Simulation summary

Compound; Symmetry; Method; Incompressibility [GPa]
Hf2RuSi2; P4/mbm; DFT (r2SCAN); 190
Fe3PdPt2; Imma; DFT (r2SCAN); 204
monoclinic Mn3Pd2; No. 12; r²SCAN+rVV10; 130
cubic Ni3Pt21Tm8; No. 225; DFT (r2SCAN); 186
Cu5V2O10; P-1; r²SCAN+U; 67
orthorhombic Ag3CrO6; No. 36; DFT (r2SCAN); 51
monoclinic AlAs4GaGeHg; No. 7; DFT (r2SCAN); 68
triclinic CaF6V; No. 2; r²SCAN+U; 8